## Zr5W2 (R-3m)
HSE06 hybrid DFT results
remark: doubtful: the cells may differ in a second way, such as a distortion that only some of them made, so their differences needn't come from the stated change
density of states within about 0.2 eV of the Fermi level: 0.851 states/eV per atom

## PdTlLiO₄ (Imma)
HSE06 hybrid DFT results
calculated band gap: 2.41 eV